DFT results

TaPtS3Se in Pm, no. 6; rVV10; conventional cell volume (Z = 1): 123.0 Å³
CsAlGeS4 in I222, no. 23; DFT-PBEsol; conventional cell volume (Z = 2): 425.6 Å³
HfTa2N in P4/nmm, no. 129; DFT (r2SCAN); conventional cell volume (8 atoms): 120.9 Å³; volume per atom: 15.11 Å³
MgBi2TiO6 in R-3, no. 148; DFT-PBEsol; conventional cell volume (hexagonal axes, 30 atoms): 366.6 Å³